Compound, Space group, Functional, Result
Mo3Si4Ge2, C2, r²SCAN, unit-cell volume (Z = 2) 249.9 Å³
trigonal Sr₃Fe₂TeO₉, "P3̄c1, #165", r2SCAN+U, unit-cell volume 371.1 Å³; number of formula units Z 2
hexagonal RbBaP, "P6₃/mmc, #194", r²SCAN, unit-cell volume (6 atoms) 196.8 Å³
monoclinic Na₃LaAc₂Te₆, "C2/m, #12", r²SCAN, unit-cell volume 874.5 Å³; number of atoms in the cell 24
monoclinic AgIn(SO₄)₂, "C2/m, #12", r2SCANh, unit-cell volume (Z = 2) 324.2 Å³; volume per atom 13.51 Å³
In3Al2As3Sb2, R3m, GGA-PBEsol, "unit-cell volume (hexagonal axes, 30 atoms) 855.1 Å³"
BaAg2Zn2, P-1, r²SCAN, unit-cell volume (10 atoms) 241.3 Å³
Zn2TeS, Cm, r²SCAN, unit-cell volume 380.0 Å³; number of atoms in the cell 16